We ran DFT (r2SCAN) on tetragonal TaNb5W4Co2 (space group I4mm) (remark: doubtful: a missing or small moment may come from starting with too little spin, or none) and found that its cell volume is 384.0 Å³ and its number of formula units Z is 2.
When beta-GaS (space group P63/mmc) is calculated with PBE0, the cell volume is 194.0 Å³, the number of atoms in the cell is 8 and the volume per atom is 24.25 Å³.
We ran r²SCAN+rVV10 on Ni2PdBr6 (space group P-3m1) and found that its cell volume is 215.2 Å³, its number of atoms in the cell is 9 and its volume per atom is 23.91 Å³.
When ε-Ag3Sn is calculated with PET-MAD-S 1.6 (machine-learned potential), the cell volume (8 atoms) is 151.0 Å³ and the volume per atom is 18.87 Å³.
When tetragonal Ir5Cd (space group P4/mmm) is calculated with optB88-vdW, the cell volume is 92.04 Å³ and the number of formula units Z is 1.
We ran DFT (PBE) on monoclinic In2ZrF6 (space group C2/c) and found that its cell volume (36 atoms) is 854.3 Å³ and its volume per atom is 23.73 Å³.
When Sc4Zn (space group C2/m) is calculated with DFT (PBEsol), the cell volume (10 atoms) is 215.5 Å³.
We ran rVV10 on monoclinic Rb2LaSbTe3S (space group Pm) and found that its cell volume (8 atoms) is 300.6 Å³.